First-principles data

Crystal; Space group; Theory; Volume of the unit cell (24 atoms) [Å³]
K2HfSe3; #63; GGA-PBE; 797.0